Simulation summary

Crystal, Symmetry, System, Functional, Remark, Result
Y5Au4Al, P4/mmm, "(110) surface, 10.1 Å film", r2SCAN+SOC, doubtful, electronic density of states near the Fermi level (within about 0.2 eV) 0.684 states/eV per atom
orthorhombic Ga3BNP3, Amm2, -, DFT (PBEsol), -, frequency of the lowest Γ-point optical mode (negative values denote imaginary frequencies) 94.38 cm^-1
cubic CrPTe, P213, -, r2SCAN meta-GGA, -, on-site magnetic moment m_Cr 2.89 μ_B; on-site magnetic moment m_P -0.15 μ_B; on-site magnetic moment m_Te -0.06 μ_B
orthorhombic Ta5Rh, Cmmm, -, r2SCAN meta-GGA, -, hyperbolic spectral bandwidth Δ(ħω) 0.00 eV; average interband dielectric loss factor ε″ over the 800–2500 nm band 61
orthorhombic Fr2CmO3, Cmc21, -, r2SCAN meta-GGA, -, M_tot 6 μB per formula unit; net magnetization 0.47 T; spin polarization of the density of states at the Fermi level 100 %
"Ge/Si0.65625Ge0.21875Sn0.125 interface, coherently strained to (001)-oriented Ge", -, -, HSE06 + spin-orbit coupling, -, valence-band offset (first layer minus the second layer) 0.317 eV; theoretical energy gap of the first layer 0.716 eV; theoretical energy gap of the second layer 0.724 eV
monoclinic K4AcNp3O12, C2/m, -, r2SCAN+U, -, ΔEf -2.9 eV/atom
Si3Ge(210) [P-4m2] [diamond structure (310)]/LaInO3(100) [Pnma] junction, -, -, r2SCAN+rVV10, -, work of separation 1.89 J m⁻²; closest atomic contact across the interface 1.63 Å; dipole potential step across the interface 0.856 eV
rhombohedral FrCrSe2, R-3m, -, DFT (PBEsol), -, elastic constant C33 91.40 GPa; elastic constant C44 29.55 GPa; largest atomic spin magnetic moment 3.016 μ_B; Hill-averaged Poisson ratio 0.252; longitudinal wave speed cL in a polycrystal 3.535 km s⁻¹; transverse sound velocity vt of the polycrystalline aggregate 2.035 km s⁻¹
CaNi2Si3, C2/m, -, r2SCAN meta-GGA, -, (ρλ)_max (worst transport axis) 66.4 ×10⁻¹⁶ Ω m²
cubic tungsten dinitride, Fd-3m, (100) surface plane, r2SCAN meta-GGA, -, surface energy γ 1.1 J m⁻²
orthorhombic C11H12Cl2N2S2, Fdd2, -, r2SCAN+rVV10, -, me* 9.70 m_0
tetragonal AgAl3As2Te2, P-4m2, -, HSE06 + spin-orbit coupling, -, thermoelectric power of the undoped crystal at 900 K with density-of-states scattering -732 uV/K
HgSb2O6, P-31m, -, r2SCAN+rVV10, -, energy relative to the most stable decomposition products 0 meV/atom
hexagonal Ta2GaB, P63/mmc, -, r2SCAN meta-GGA, -, ΔEf -0.5 eV/atom
SrCuAu2, R-3m, -, r2SCAN meta-GGA, -, D(EF) with spin-orbit interaction 0.26 per eV per atom